Computed values

[DFT (r2SCAN)] Zn5Nd6 [I4/mmm]: cell volume = 566.5 Å³, number of atoms in the cell = 22
[r2SCAN+rVV10] AgAuO3 [Cc]: cell volume = 253.2 Å³, number of formula units Z = 4
[PET-MAD-S 1.6+D3(BJ) (machine-learned potential)] Ca2SF2 [P-3m1]: cell volume = 85.45 Å³, number of atoms in the cell = 5, volume per atom = 17.09 Å³
[PET-OMAD-S (machine-learned potential)] W3PN2 [R32]: cell volume (hexagonal axes) = 210.5 Å³, number of formula units Z = 3, volume per atom = 11.70 Å³
[MACE-MPA-0 (machine-learned potential)] Sn3Pb4Ge [P-43m]: cell volume = 298.8 Å³, number of atoms in the cell = 8
[SevenNet-0 (machine-learned potential)] SnSrSeTe [Pmm2]: cell volume (Z = 1) = 138.8 Å³, volume per atom = 34.69 Å³
[DFT (PBEsol)] GaAl3Ca2Te8 [Pm]: cell volume = 425.1 Å³, number of formula units Z = 1
[MACE-MPA-0 (machine-learned potential)] TiZr2HfO8 [P-42m]: cell volume = 134.3 Å³, number of atoms in the cell = 12, volume per atom = 11.19 Å³
[DFT (PBEsol)] Pb2SnHgTe4 [P4mm]: cell volume = 250.0 Å³, number of formula units Z = 1
[DFT (PBEsol)] face-centered cubic hafnium metal (remark: doubtful): cell volume (4 atoms) = 86.06 Å³, volume per atom = 21.52 Å³
[rSCAN] RhPdZnAl [P4mm]: cell volume (Z = 1) = 54.63 Å³
[DFT (PBE)] LiCu3HfS4 [P-43m]: cell volume (Z = 1) = 177.8 Å³, volume per atom = 19.75 Å³
[PET-OMAD-S (machine-learned potential)] Mg2HgCdSSe3 [Cm]: cell volume = 844.7 Å³, number of atoms in the cell = 32
[r2SCAN+rVV10] Cu6LaO [Cmcm]: cell volume (Z = 4) = 461.1 Å³, volume per atom = 14.41 Å³
[rVV10] Y2GeBrCl [C2/m]: cell volume (20 atoms) = 559.3 Å³
[DFT (r2SCAN)] NbTaLi2O4 [P-6m2]: cell volume = 76.00 Å³, number of atoms in the cell = 8, volume per atom = 9.500 Å³
[PET-OMat-S (machine-learned potential)] B3BiAsSb [P3m1]: cell volume = 106.8 Å³, number of formula units Z = 1
[DFT (r2SCAN)] Y7RuS5 [Cmc21]: cell volume = 1171 Å³, number of formula units Z = 4, volume per atom = 22.52 Å³
[MACE-MPA-0 (machine-learned potential)] PbSi2Ge2O9 [Ama2]: cell volume = 746.7 Å³, number of atoms in the cell = 56
[DFT (PBEsol)] CoRbC4O4 [I-4]: cell volume (Z = 2) = 356.8 Å³, volume per atom = 17.84 Å³
[rVV10] SnCdNa2S4 [C2]: cell volume (16 atoms) = 432.2 Å³
[DFT (PBEsol)] Os2SrB2 [Fddd]: cell volume (40 atoms) = 606.8 Å³, volume per atom = 15.17 Å³
[rSCAN] alpha-titanium [P6_3/mmc]: cell volume = 34.39 Å³, number of atoms in the cell = 2
[DFT (PBE)] Sn2Co2Cu3Ag [Amm2]: cell volume (16 atoms) = 235.0 Å³
[DFT (PBEsol)] VNO [I4_1md]: cell volume (12 atoms) = 128.7 Å³
[DFT (r2SCAN)] Y4O [C2/c]: cell volume = 580.3 Å³, number of atoms in the cell = 20
[hybrid DFT (HSE06)] ZnBeMgTe3 [Imm2]: cell volume = 337.5 Å³, number of atoms in the cell = 12
[DFT (PBEsol)] Au4Li12SO11 [Amm2]: cell volume (56 atoms) = 622.0 Å³, volume per atom = 11.11 Å³
[BLYP] CaSr8 [I4/mmm]: cell volume = 896.6 Å³, number of atoms in the cell = 18, volume per atom = 49.81 Å³
[r2SCAN+D3(BJ)] C5H5Br5 [P2_1/c]: cell volume = 979.7 Å³, number of atoms in the cell = 60, volume per atom = 16.33 Å³
[vdW-DF2] PtNO2F6 [Cmmm]: cell volume (20 atoms) = 268.6 Å³
[EAM (force field)] Al2Ag3Ni3 [Pmm2]: cell volume (8 atoms) = 121.0 Å³